| Formula | Space group | Functional | Result |
|---|---|---|---|
| AsIrSb | P21/c | r2SCAN meta-GGA | unit cell volume 238.9 Å³; number of atoms in the cell 12 |
| CaIn2Ni | Cmcm | r2SCAN meta-GGA | unit cell volume 341.1 Å³; number of atoms in the cell 16 |
| O2Ti3 | R-3c | r2SCAN meta-GGA | unit cell volume (hexagonal axes, Z = 6) 333.0 Å³ |
| NaLiBeF4 | I-4 | r2SCAN meta-GGA | unit cell volume (Z = 2) 153.4 Å³ |
| BaMgSe6Sn2 | C2/c | r2SCAN meta-GGA | unit cell volume 1198 Å³; number of atoms in the cell 40 |
| CIn2S2Ta2 | R-3m | vdW-DF3-opt2 | unit cell volume (hexagonal axes) 400.5 Å³; number of atoms in the cell 21 |
| CaAu4Cd2 | I4/mmm | r2SCAN meta-GGA | unit cell volume 284.2 Å³; number of formula units Z 2 |
| Ba2TiGe2O8 | P4bm | r2SCAN meta-GGA | unit cell volume 411.8 Å³; number of atoms in the cell 26; volume per atom 15.84 Å³ |
| fluorite-type PtGa2 | Fm-3m | DFT (PBE) | unit cell volume 218.7 Å³; number of formula units Z 4 |
| AgAlTe2 | P3m1 | WC | unit cell volume (Z = 1) 104.4 Å³; volume per atom 26.11 Å³ |
| Ge7S5Se2 | C2/m | r2SCAN meta-GGA | unit cell volume (28 atoms) 572.8 Å³; volume per atom 20.46 Å³ |
| GeSc2 | Pmma | r2SCAN meta-GGA | unit cell volume 1622 Å³; number of atoms in the cell 78 |
| Fe2LaO6Sn | P1 | r2SCAN+U | unit cell volume 123.7 Å³; number of atoms in the cell 10; volume per atom 12.37 Å³ |
| CdMgPSb3Si2 | P1 | DFT (PBEsol) | unit cell volume 217.6 Å³; number of atoms in the cell 8; volume per atom 27.20 Å³ |
| MgZnSn2O6 | R3 | MACE-MPA-0 (machine-learned potential) | unit cell volume (hexagonal axes) 348.3 Å³; number of formula units Z 3; volume per atom 11.61 Å³ |
| AgSiSr | P63/mmc | WC | unit cell volume 147.2 Å³; number of formula units Z 2 |
| Al3LaTe6 | P2/c | r2SCAN+rVV10 | unit cell volume (Z = 4) 1321 Å³; volume per atom 33.02 Å³ |
| CuGd2MnO6 | P21/m | r2SCAN+U | unit cell volume (Z = 2) 225.0 Å³ |
| CGe2Pb2Sn | I-4m2 | HSE06 hybrid DFT | unit cell volume 312.3 Å³; number of formula units Z 2 |
| B2Be5F16 | P-4 | r2SCAN meta-GGA | unit cell volume 442.5 Å³; number of formula units Z 1 |
| CrNbO6V | Cmmm | r2SCAN+U | unit cell volume (36 atoms) 378.0 Å³; volume per atom 10.50 Å³ |
| PtSiTi | F222 | revPBE | unit cell volume (24 atoms) 372.2 Å³ |
| rock-salt TlBr | Fm-3m | DFT (PBE) | unit cell volume 308.5 Å³; number of formula units Z 4 |
| Ag3BiS4 | I-42m | HSE06 hybrid DFT | unit cell volume (Z = 2) 405.4 Å³ |